| formula | symmetry | method | remark | energy of mixing from Ti2O3 and Ti2S3 in the Immm structure [meV/atom] |
|---|---|---|---|---|
| Ti4S5O | C2 | DFT-HSE06 | doubtful: the cell and its end members may not have kept one structure | 88.01 |